DFT results

Task: estimate the r²SCAN with HSE06 band edges result for F on S's site in Rb2Cu2TiS4 (P42/mcm) (remark: further charges may be stable).
Answer: emission FWHM at 300 K for hole capture in charge state 0 0.35 eV

Task: estimate the HSE06 result for a Mo-on-Zr antisite in ZrMo₂O₈ (C2/m).
Answer: emission FWHM at 300 K for hole capture in charge state +1 0.70 eV

Task: estimate the HSE06 result for Fe in an interstitial position in t-ZrO₂ (remark: further charges may be stable).
Answer: emission linewidth at 300 K for electron capture by the +3 charge state 0.67 eV

Q: What does r²SCAN with HSE06 band edges give for Br substituting for S in Ca₂P₂S₆ (P2₁/c) (reduced coordinates (0.38, 0.01, 0.76), position 4e)?
A: The emission FWHM at 300 K for hole capture in charge state 0 is 0.54 eV.

Q: What does r²SCAN with HSE06 band edges give for the F vacancy in rutile MgF₂?
A: The emission FWHM at 300 K for hole capture in charge state 0 is 0.89 eV.

Q: What does r²SCAN+rVV10 with HSE06 band edges give for N on S's site in K2Au2SnS4 (P-1) (site 2i at 0.28 0.41 0.78)?
A: The emission FWHM at 300 K for hole capture in charge state -1 is 0.40 eV.

Q: What does r²SCAN with HSE06 band edges give for the H vacancy in KB₂₁H₁₈ (C2) (Wyckoff position 4c at (0.24, 0.78, 0.23))?
A: The emission FWHM at 300 K for hole capture in charge state 0 is 0.70 eV.

Q: What does r²SCAN with HSE06 band edges give for the Sr self-interstitial in Sr₆TiO₈ (Fm3̄m) (remark: further charges may be stable)?
A: The emission FWHM at 300 K for hole capture in charge state +1 is 0.68 eV.

Task: estimate the r²SCAN+rVV10 with HSE06 band edges result for Se on As's site in Ba3As14 (P21/c) (site 4e at 0.39 0.56 0.82).
Answer: emission FWHM at 300 K for hole capture in charge state 0 0.35 eV

Task: estimate the r²SCAN with HSE06 band edges result for the Zn vacancy in RbZn₄(BO₃)₃ (P2/c) (Wyckoff position 4g (0.49, 0.15, 0.12)) (remark: further charges may be stable).
Answer: emission linewidth at 300 K for electron capture by the -1 charge state 0.79 eV

Task: estimate the r²SCAN with HSE06 band edges result for Ni substituting for Zn in AgZn₃GaS₅ (P1) (1a position with (x, y, z) = (0.01, 0.79, 0.41)) (remark: further charges may be stable).
Answer: emission FWHM at 300 K for hole capture in charge state -1 0.26 eV

Q: What does r²SCAN with HSE06 band edges give for a C-on-Si antisite in Al₄SiC₄ (P6₃mc)?
A: The emission linewidth at 300 K for electron capture by the +1 charge state is 0.55 eV.